DFT results

[DFT-HSE06] non-crystalline LaAlO₃, niobium-on-aluminum substitution (Nb_Al), arithmetic mean over sites (remark: this method missed its lab check; a learned potential made the glass): vertical level position in the gap measured from EV, charge change -1 to 0 = 3.49 eV, vertical transition level (-1 → 0), depth below the conduction band minimum = 1.79 eV